Cd3SSeTe (space group Imm2), (100)-oriented surface, thickness t = 6.5 Å by DFT-r2SCAN => surface energy 0.4 J/m²
MgBe2N2 (space group P-3m1), (10-11)-oriented surface, Be termination above N by DFT-r2SCAN => surface energy 1.2 J/m²
FeRhPt4 (space group P2/m), (001) surface by DFT-r2SCAN => surface energy 1.2 J/m²
Ba4Bi2S (space group Pbam), (100)-oriented surface by r2SCAN+rVV10 => surface energy 0.4 J/m²
NiCr2Se4 (space group C2/m), (40-1) surface, ending in half a plane of Ni over Se by DFT-r2SCAN => surface energy 0.7 J/m²
PtAuF6 (space group P-1), (100)-oriented surface, a half layer of AuF2 termination above F by DFT-r2SCAN => surface energy 0.3 J/m²
La5Sb4Br (space group Immm), (011)-oriented surface by r2SCAN+rVV10 => surface energy 0.8 J/m²
Ni4Pt5 (space group C2/m), (001) surface by DFT-r2SCAN => surface energy 2.1 J/m²
D022 TaPt3 (space group I4/mmm), (114) surface by DFT-r2SCAN => surface energy 2.4 J/m²
FeBe3H4 (space group P-43m), (110) surface, no spin by DFT-PBEsol (remark: perhaps lowered by a distortion) => surface energy 1.0 J/m²
Ba4ErRu3O12 (space group Cm), (31-1)-oriented surface, a half layer of O termination above Ba4ErRu3O4 by DFT-r2SCAN => surface energy 1.3 J/m²
Mg3BN3 (space group P4/mmm), (211)-oriented surface, a half layer of Mg termination above Mg and N by DFT-r2SCAN => surface energy 1.1 J/m²
AuGaTeSe (space group Cc), (11-1)-oriented surface by r2SCAN+rVV10 => surface energy 0.5 J/m²
defect chalcopyrite HgGa2Te4 (space group I-4), (100) surface by r2SCAN+rVV10 => surface energy 0.5 J/m²
La2BeGa2O7 (space group P-421m), (101)-oriented surface by DFT-r2SCAN => surface energy 1.2 J/m²
SrPt3Cu2 (space group P6/mmm), (21-31) surface by DFT-r2SCAN => surface energy 1.6 J/m²
CsLiGe2 (space group Fd-3m), (210)-oriented surface by DFT-r2SCAN (remark: perhaps lowered by a distortion) => surface energy 0.3 J/m²
Cu2InBSe4 (space group I-42m), (111)-oriented surface by DFT-r2SCAN (remark: may be polar) => surface energy 0.4 J/m²
NiV3O6 (space group R-3), (01-18)-oriented surface by DFT-r2SCAN => surface energy 1.2 J/m²
ThPt2Ge2 (space group P4/nmm), (102)-oriented surface by DFT-r2SCAN => surface energy 1.2 J/m²
ZnAlAsSe (space group R3m), (01-18)-oriented surface by DFT-r2SCAN => surface energy 0.7 J/m²
Ta2MoN3 (space group P-6m2), (11-20)-oriented surface, thickness t = 8.7 Å by r2SCAN+rVV10 (remark: doubtful: it includes the strain energy of another functional's geometry) => surface energy 3.0 J/m²
SiH2S (space group Amm2), (010)-oriented surface by r2SCAN+rVV10 => surface energy 0.1 J/m²
Mg2WPt9 (space group P4/mmm), (112)-oriented surface by DFT-r2SCAN => surface energy 1.9 J/m²